Experimentally, Nb (Im-3m) has a Poisson's ratio of 0.38 (bcc, 293 K), a C11 of 246.5 GPa (bcc) and a C12 of 134 GPa. We ran SCAN on niobium metal (Nb) and found that its isotropic transverse contraction ratio is 0.460, its C11 is 248 GPa, its C12 is 142 GPa and its C13 is 142 GPa.